DFT results

Task: estimate the r2SCAN meta-GGA result for IrAgZn₂ (space group Fm3̄m).
Answer: reflectance at a wavelength of 450 nm 53 %, reflectance at a wavelength of 550 nm 63 %, reflectance at a wavelength of 633 nm 65 % and reflectance at a wavelength of 650 nm 64 %

Q: What does r2SCAN meta-GGA give for Ti₁₀In₃Sb₃ (space group P6̄2m)?
A: The reflectance at a wavelength of 450 nm is 42 %, the reflectance at a wavelength of 550 nm is 49 %, the reflectance at a wavelength of 633 nm is 56 % and the reflectance at a wavelength of 650 nm is 56 %.

Task: estimate the r2SCAN meta-GGA result for Sr₃Mg₂Ag₄ (space group C2/m).
Answer: reflectance at a wavelength of 450 nm 70 %, reflectance at a wavelength of 550 nm 75 %, reflectance at a wavelength of 633 nm 74 % and reflectance at a wavelength of 650 nm 74 %

Q: What does r2SCAN meta-GGA give for NbVMo₃ (space group Cmcm)?
A: The reflectance at a wavelength of 450 nm is 60 %, the reflectance at a wavelength of 550 nm is 61 %, the reflectance at a wavelength of 633 nm is 62 % and the reflectance at a wavelength of 650 nm is 62 %.

Q: What does r2SCAN meta-GGA give for Y₂AuIn (space group Amm2)?
A: The reflectance at a wavelength of 450 nm is 38 %, the reflectance at a wavelength of 550 nm is 54 %, the reflectance at a wavelength of 633 nm is 58 % and the reflectance at a wavelength of 650 nm is 58 %.

Task: estimate the r2SCAN meta-GGA result for Zr3Fe2Ir (space group P4/mmm).
Answer: reflectance at a wavelength of 450 nm 49 %, reflectance at a wavelength of 550 nm 52 %, reflectance at a wavelength of 633 nm 55 % and reflectance at a wavelength of 650 nm 55 %

Task: estimate the r2SCAN meta-GGA result for CaLaAu₁₀ (space group Pmmm).
Answer: reflectance at a wavelength of 450 nm 48 %, reflectance at a wavelength of 550 nm 53 %, reflectance at a wavelength of 633 nm 66 % and reflectance at a wavelength of 650 nm 66 %

Task: estimate the r2SCAN meta-GGA result for La₂CS (space group R3̄m).
Answer: reflectance at a wavelength of 450 nm 24 %, reflectance at a wavelength of 550 nm 23 %, reflectance at a wavelength of 633 nm 27 % and reflectance at a wavelength of 650 nm 28 %

Task: estimate the r2SCAN meta-GGA result for Mg₂PdAl₃ (space group P6₃/mmc).
Answer: reflectance at a wavelength of 450 nm 68 %, reflectance at a wavelength of 550 nm 68 %, reflectance at a wavelength of 633 nm 70 % and reflectance at a wavelength of 650 nm 69 %

Q: What does r2SCAN meta-GGA give for Rb₂Cu₂ScS₄ (space group C2/m)?
A: The reflectance at a wavelength of 450 nm is 22 %, the reflectance at a wavelength of 550 nm is 18 %, the reflectance at a wavelength of 633 nm is 17 % and the reflectance at a wavelength of 650 nm is 17 %.

Q: What does r2SCAN meta-GGA give for V₂Rh₆Pt (space group C2/m)?
A: The reflectance at a wavelength of 450 nm is 74 %, the reflectance at a wavelength of 550 nm is 75 %, the reflectance at a wavelength of 633 nm is 75 % and the reflectance at a wavelength of 650 nm is 75 %.

Q: What does r2SCAN meta-GGA give for ordered Nb₃In₀.₅Ga₀.₅ (space group R3̄)?
A: The reflectance at a wavelength of 450 nm is 55 %, the reflectance at a wavelength of 550 nm is 57 %, the reflectance at a wavelength of 633 nm is 60 % and the reflectance at a wavelength of 650 nm is 60 %.

Task: estimate the r2SCAN meta-GGA result for Sc₃BC₃ (space group Cmcm).
Answer: reflectance at a wavelength of 450 nm 31 %, reflectance at a wavelength of 550 nm 32 %, reflectance at a wavelength of 633 nm 36 % and reflectance at a wavelength of 650 nm 37 %

Task: estimate the r2SCAN meta-GGA result for Sc2Co3Al (space group P63/mmc).
Answer: reflectance at a wavelength of 450 nm 61 %, reflectance at a wavelength of 550 nm 56 %, reflectance at a wavelength of 633 nm 57 % and reflectance at a wavelength of 650 nm 58 %

Q: What does r2SCAN meta-GGA give for Sc₆RuGa₂ (space group P6̄2m)?
A: The reflectance at a wavelength of 450 nm is 43 %, the reflectance at a wavelength of 550 nm is 40 %, the reflectance at a wavelength of 633 nm is 48 % and the reflectance at a wavelength of 650 nm is 49 %.

Task: estimate the r2SCAN meta-GGA result for ordered Zr₀.₅Ti₀.₅Au₂ (space group P4/mmm).
Answer: reflectance at a wavelength of 450 nm 45 %, reflectance at a wavelength of 550 nm 51 %, reflectance at a wavelength of 633 nm 50 % and reflectance at a wavelength of 650 nm 51 %

Task: estimate the r2SCAN meta-GGA result for Ta₆GaSb (space group Pm3̄).
Answer: reflectance at a wavelength of 450 nm 52 %, reflectance at a wavelength of 550 nm 55 %, reflectance at a wavelength of 633 nm 57 % and reflectance at a wavelength of 650 nm 57 %

Task: estimate the r2SCAN meta-GGA result for Mg₄AgZn₂ (space group R3̄m).
Answer: reflectance at a wavelength of 450 nm 76 %, reflectance at a wavelength of 550 nm 76 %, reflectance at a wavelength of 633 nm 71 % and reflectance at a wavelength of 650 nm 69 %

Task: estimate the r2SCAN meta-GGA result for Fe₇Al₂ (space group P3̄m1).
Answer: reflectance at a wavelength of 450 nm 49 %, reflectance at a wavelength of 550 nm 54 %, reflectance at a wavelength of 633 nm 57 % and reflectance at a wavelength of 650 nm 57 %

Task: estimate the r2SCAN meta-GGA result for Sc₂MnAl₃ (space group P6₃/mmc).
Answer: reflectance at a wavelength of 450 nm 50 %, reflectance at a wavelength of 550 nm 54 %, reflectance at a wavelength of 633 nm 57 % and reflectance at a wavelength of 650 nm 57 %

Task: estimate the r2SCAN meta-GGA result for HfRuIr₂ (space group P4/mmm).
Answer: reflectance at a wavelength of 450 nm 43 %, reflectance at a wavelength of 550 nm 56 %, reflectance at a wavelength of 633 nm 62 % and reflectance at a wavelength of 650 nm 62 %

Q: What does r2SCAN meta-GGA give for CaRu₂Ga₂B (space group P4/mmm)?
A: The reflectance at a wavelength of 450 nm is 40 %, the reflectance at a wavelength of 550 nm is 41 %, the reflectance at a wavelength of 633 nm is 40 % and the reflectance at a wavelength of 650 nm is 40 %.

Task: estimate the r2SCAN meta-GGA result for Ti5NiIr4 (space group P4/mmm).
Answer: reflectance at a wavelength of 450 nm 53 %, reflectance at a wavelength of 550 nm 52 %, reflectance at a wavelength of 633 nm 51 % and reflectance at a wavelength of 650 nm 50 %

Task: estimate the r2SCAN meta-GGA result for NbVSn (space group I4mm).
Answer: reflectance at a wavelength of 450 nm 53 %, reflectance at a wavelength of 550 nm 55 %, reflectance at a wavelength of 633 nm 55 % and reflectance at a wavelength of 650 nm 56 %